DFT results

compound & space group & method & isochoric specific heat at 298 K [J/(g K)] \\
\hline
RbK2TlI4 & P2/m & r2SCAN+rVV10 & 0.225 \\